Calculated properties

Crystal	Space group	Functional	Unscreened free-electron (Drude) plasma energy [eV]	Minimum unscreened plasma energy over polarizations [eV]	Lowest plasmon energy ħω_pl [eV]	Solar absorptance at zero transmittance [%]	VLT (10 nm film) [%]	Spectral extent of optical hyperbolicity [eV]
Ba2Sc2Bi2As	I4/mmm, tetragonal	r²SCAN+rVV10	1.92	1.21	10.27	61	35	0.00